Computed values

Formula & Symmetry & System & Functional & Surface energy [J/m2] \\
\hline
Fe9 Si1(1 0 3) slab & P4/mmm, tetragonal & - & r2SCAN & 2.36 \\
KSr2NF2 & P-3m1 & (0001) surface & r2SCAN & 0.57 \\
α-Cu3V2O8(0 1 0) slab & P-1, triclinic & top layer O (out of VO2), then VO (out of VO2) and CuO & r2SCAN & 0.80 \\
Ba1 O6 Pb1 Si2(1 3 0) slab & Cmcm, orthorhombic & - & r2SCAN & 0.83 \\